Calculated properties

| Compound | Symmetry | System | Functional | Result |
|---|---|---|---|---|
| ordered Ge₀.₃₇₅Si₀.₆₂₅ | P4̄m2 | +3.6% biaxial strain in the (110) plane | PBEsol on HSE06 bands+SOC | μn (directional avg., T = 300 K) 1433 cm2/V·s; electron mobility μn (avg. in strained plane, T = 300 K) 1993 cm2/V·s; electron mobility perpendicular to the strained plane at 300 K 313.3 cm2/V·s; Tr(μh)/3 at T = 300 K 14440 cm2/V·s; average hole mobility in the strained plane at 300 K 12410 cm2/V·s; μh,⊥ (⊥ to strained plane, T = 300 K) 18490 cm2/V·s |
| HfGeO₄ | Cmmm | - | PBEsol on HSE06 bands+SOC | μn (directional avg., T = 300 K) 209.9 cm2/V·s |
| GeC | P6̄m2 | -2% biaxial strain in the (0001) plane | PBEsol on HSE06 bands+SOC | μn (directional avg., T = 300 K) 885.3 cm2/V·s; electron mobility μn (avg. in strained plane, T = 300 K) 787.0 cm2/V·s; electron mobility perpendicular to the strained plane at 300 K 1082 cm2/V·s; Tr(μh)/3 at T = 300 K 249.9 cm2/V·s; average hole mobility in the strained plane at 300 K 372.1 cm2/V·s; μh,⊥ (⊥ to strained plane, T = 300 K) 5.545 cm2/V·s |